First-principles data

| compound | symmetry | case | method | remark | result |
|---|---|---|---|---|---|
| Hf3Zr3AlSb2 | P-62m, hexagonal | - | DFT-r2SCAN | - | 11 component of the elastic stiffness tensor in Voigt notation 215 GPa; 12 component of the elastic stiffness tensor in Voigt notation 83.6 GPa; 13 component of the elastic stiffness tensor in Voigt notation 82.9 GPa; 33 component of the elastic stiffness tensor in Voigt notation 150 GPa; 44 component of the elastic stiffness tensor in Voigt notation 72.6 GPa |
| Nb9Mo7 | Pm-3m, cubic | - | DFT-r2SCAN | - | unscreened plasma frequency 7.70 eV; √⟨v_F²⟩ 8.17 ×10⁵ m/s; figure of merit ρ0λ 7.09 ×10⁻¹⁶ Ω m² |
| CdIn2GeN4 | I-42m | - | DFT-r2SCAN | - | 11 component of the elastic stiffness tensor in Voigt notation 211 GPa; 12 component of the elastic stiffness tensor in Voigt notation 122 GPa; 13 component of the elastic stiffness tensor in Voigt notation 128 GPa; 33 component of the elastic stiffness tensor in Voigt notation 178 GPa; 44 component of the elastic stiffness tensor in Voigt notation 94.9 GPa; 66 component of the elastic stiffness tensor in Voigt notation 88.3 GPa |
| HfMoCo2Si2 | P21/m, monoclinic | - | r²SCAN+rVV10 | the magnetic order is undecided | magnetic moment per atom 0.00 Bohr magnetons per atom |
| Cs2U3TaO12 | C2/m | - | r²SCAN+U shifted to the HSE06 gap | - | photon energy at which the direct absorption coefficient reaches 1 μm⁻¹ 4.21 eV; calculated excess of the optical onset over the energy gap 1.35 eV; photon energy at which the direct absorption coefficient reaches 10 μm⁻¹ 4.43 eV; optical absorption coefficient for vertical transitions at a wavelength of 589 nm 0.00 per μm; ideal solar cell efficiency for a 0.5 μm thick absorber with direct absorption only 1.0 % |
| dipotassium hexafluorozirconate | Cmcm, orthorhombic | - | DFT-r2SCAN | - | electron density-of-states effective mass 26 m_e; conduction-band effective DOS at 300 K 3.3e+21 per cm³; energy difference between the first and second conduction bands 0.00 eV; hole effective mass mh* 15 m_e; m*_DOS,h 19 m_e; effective valence band density of states (300 K) 2.1e+21 per cm³ |
| barium trisulfide | P21212, orthorhombic | - | r²SCAN+rVV10 | - | average on-site harmonic force constant for barium 60 N/m; average on-site harmonic force constant for sulfur 124 N/m |
| Ba3Mg2Sb4 | C2/m, monoclinic | 600 K | r²SCAN+rVV10 | - | third-order anharmonic force in classically sampled thermal configurations as a percent of the harmonic force 29; percentage share of four-phonon interactions in the scattering of heat-conducting phonons 18; percentage contribution of tunneling to thermal conductivity 11 |